1. Ag2I3 (space group R-3c): GFN1-xTB (tight binding) unit-cell volume (hexagonal axes, Z = 6) 970.4 Å³, volume per atom 32.35 Å³
2. Ba₃Hf₂O₇ (space group I4/mmm): HSE06 unit-cell volume (Z = 2) 379.0 Å³, volume per atom 15.79 Å³
3. YGeTaO₆ (space group P4₂nm): r2SCAN unit-cell volume (Z = 2) 212.6 Å³, volume per atom 11.81 Å³
4. Cr₃Fe₃Ge₂ (space group P-6m2): MACE-MPA-0 (machine-learned potential) unit-cell volume (Z = 1) 94.02 Å³
5. Ti₂PtNiSi₂ (space group Pmc2₁): PBE unit-cell volume 169.2 Å³, number of formula units Z 2
6. Nb₄V₂C₃P₃ (space group C2/c): r2SCAN unit-cell volume 615.4 Å³, number of atoms in the cell 48
7. ordered In₀.₅Ga₀.₅N (space group Pna2₁): HSE06 unit-cell volume 212.0 Å³, number of atoms in the cell 16
8. InTiAlP₃ (space group P3m1): PET-OMat-S (machine-learned potential) unit-cell volume 137.8 Å³, number of atoms in the cell 6
9. Li₄Re₄O₇SeF₁₆ (space group P1): r²SCAN+rVV10 unit-cell volume (64 atoms) 812.2 Å³
10. Sc₆Co₈Ir₈Si₇ (space group Fm-3m): r2SCAN unit-cell volume (Z = 4) 1607 Å³
11. Be₂SnSiP₄ (space group I-4): SG4 unit-cell volume (16 atoms) 284.1 Å³, volume per atom 17.76 Å³
12. In₃GaO₆ (space group R3): PBE+D3(BJ) unit-cell volume (hexagonal axes) 365.5 Å³, number of formula units Z 3, volume per atom 12.18 Å³
13. sodium ozonide (space group I4/mcm): PBE unit-cell volume 409.1 Å³, number of atoms in the cell 32
14. Ag₃Sn (space group Pm-3m): r2SCAN unit-cell volume 75.52 Å³, number of formula units Z 1
15. Y₃Sc₂Ga₃N₈ (space group Cm): r2SCAN unit-cell volume (32 atoms) 408.5 Å³
16. CdAu₂Al (space group Cm): r2SCAN unit-cell volume (8 atoms) 143.2 Å³
17. CsCl-type thallous iodide: OFR2 unit-cell volume (Z = 1) 72.22 Å³
18. PtNiCo₃ (space group P3m1): EAM (force field) unit-cell volume (Z = 1) 63.62 Å³
19. SrMgHfPt₂ (space group I-4m2): BEEF-vdW unit-cell volume 232.0 Å³, number of atoms in the cell 10
20. CrAu₈ (space group I4/mmm): MACE-MPA-0 (machine-learned potential) unit-cell volume 321.8 Å³, number of atoms in the cell 18
21. RuZrTaN₂ (space group R3m): r2SCAN unit-cell volume (hexagonal axes) 185.4 Å³, number of formula units Z 3
22. tungsten monophosphide (space group P-6m2): LDA unit-cell volume (2 atoms) 28.00 Å³
23. FeIr₂Cd₃ (space group P4/mmm): r2SCAN (remark: not the ground state) unit-cell volume (6 atoms) 98.73 Å³
24. Sr₂HfTiO₆ (space group Pmm2): r2SCAN unit-cell volume 130.2 Å³, number of formula units Z 1, volume per atom 13.02 Å³
25. CeNH (space group F-43m): r2SCAN unit-cell volume (Z = 4) 159.4 Å³
26. Cs3ClBr2 (space group P-6m2): PBEsol+D3(BJ) unit-cell volume (6 atoms) 251.5 Å³, volume per atom 41.92 Å³
27. B2 caesium chloride: PBE unit-cell volume 74.07 Å³, number of atoms in the cell 2
28. Ag₅Nb₄O₁₂ (space group C2/m): r2SCAN unit-cell volume (Z = 2) 621.2 Å³
29. Co₂HfSi₂ (space group I4/mmm): PBEsol unit-cell volume 129.6 Å³, number of atoms in the cell 10
30. YGa₂Sb (space group P4/mmm): SevenNet-l3i5 (machine-learned potential) unit-cell volume (4 atoms) 91.04 Å³
31. LaTiAl₂O₆ (space group R32): r2SCAN unit-cell volume (hexagonal axes) 306.0 Å³, number of atoms in the cell 30
32. PbZnSe₂ (space group P-6m2): r²SCAN+rVV10 unit-cell volume (Z = 2) 245.6 Å³, volume per atom 30.70 Å³